Q: What does r2SCAN give for Mn1 Pd5 Sb1 (P4/mmm)?
A: The unit cell volume is 116.7 Å³ and the number of formula units Z is 1.